Simulation summary

tetragonal CuAuPt$_{4}$ (110) surface (space group #123), 3.9 Å thick by r²SCAN => E$_{surf}$ 1.95 J/m^2
tetragonal Pd$_{5}$ScAs (space group #123) by HSE06 => calculated VBM–CBM gap 0.00 eV